First-principles data

trigonal ZrSe2(0001) covered by α-CaF2(111), lattice match 2 was studied in r2SCAN+rVV10, where its work of interfacial separation equals 0.221 J m⁻², its shortest interfacial contact distance equals 2.94 Å and its interfacial dipole equals -0.0861 eV.
hexagonal Ru(10-11) covered by MAX-phase V2GaC(0001) was studied in r2SCAN+rVV10, where its work of interfacial separation equals 6.24 J m⁻², its shortest interfacial contact distance equals 2.34 Å and its Φ(V2GaC) − Φ(Ru) equals -0.218 eV.
hexagonal C(0001) covered by CdI2-type PdTe2(0001) was studied in r2SCAN+rVV10, where its work of interfacial separation equals 0.315 J m⁻², its shortest interfacial contact distance equals 3.62 Å and its Φ(PdTe2) − Φ(C) equals 0.579 eV.
cubic ZnGa2O4(111) covered by hexagonal WB2(0001) was studied in r2SCAN+rVV10 (remark: this method failed a lab check: work of separation), where its work of interfacial separation equals 3.13 J m⁻².
Pm-3m Ca3PN(110) on F-43m AlAs(110) was studied in r2SCAN+rVV10, where its work of interfacial separation equals 0.93 J m⁻², its shortest interfacial contact distance equals 1.80 Å and its interfacial dipole equals -2.27 eV.
Within r2SCAN+rVV10, HfO2(011) [Pbca] covered by monoclinic Nb2O5(100) is found to have a work of interfacial separation of 1.89 J m⁻², a shortest interfacial contact distance of 2.00 Å and an interfacial dipole of 0.64 eV.
Within r2SCAN+rVV10, Fm-3m Ag(100) on C2/m Lu2Si2O7(010), fit 2 (remark: this method failed a lab check: work of separation) is found to have a work of interfacial separation of 0.854 J m⁻².
orthorhombic FeP2(001) covered by trigonal GeO2(10-10) was studied in r2SCAN+rVV10, where its work of interfacial separation equals 2.83 J m⁻² and its shortest interfacial contact distance equals 1.61 Å.
Within r2SCAN+rVV10, Fm-3m Al(110) on P-4m2 AlInAs2(112) [zincblende (110)] (remark: this method failed a lab check: work of separation) is found to have a work of interfacial separation of 0.95 J m⁻².
antifluorite Na2O(110) covered by HfO2(010) [Pbca] was studied in r2SCAN+rVV10, where its work of interfacial separation equals 2.01 J m⁻², its shortest interfacial contact distance equals 2.04 Å and its interfacial dipole equals 3.81 eV.
Within r2SCAN+rVV10, the Cd(0001)–rhombohedral trifluoride-structured AlF3(10−10) interface (remark: this method failed a lab check: a work of adhesion's change between two substrates) is found to have a work of separation (WoS) of 0.18 J m⁻², a min(W_sep, 2γ_metal) of 0.18 J m⁻² and a θc of 127 °.
Within r2SCAN+rVV10, emplectite BiCuS2(001) covered by face-centered cubic Au(110) (remark: this method failed a lab check: work of separation) is found to have a work of interfacial separation of 1.02 J m⁻².
rhombohedral NaInSe2(10-14) covered by trigonal MgCl2(0001) was studied in r2SCAN+rVV10, where its work of interfacial separation equals 0.19 J m⁻², its shortest interfacial contact distance equals 3.31 Å and its interfacial dipole equals -0.20 eV.
Within r2SCAN+rVV10, Sb(0001) on LiCl(110) (rock salt structure) (remark: this method failed a lab check: a work of adhesion's change between two substrates) is found to have a work of separation (WoS) of 0.23 J m⁻², a min(W_sep, 2γ_metal) of 0.23 J m⁻² and a θc of 103 °.
Within r2SCAN+rVV10, hexagonal Ba4Ta2O9(0001) covered by D0a Cu3Al(021) (remark: this method failed a lab check: work of separation) is found to have a work of interfacial separation of 0.318 J m⁻².
Within r2SCAN+rVV10, cubic SrTiO3(110) covered by tetragonal MnIr(110), lattice match 2 (remark: this method failed a lab check: work of separation) is found to have a work of interfacial separation of 1.47 J m⁻².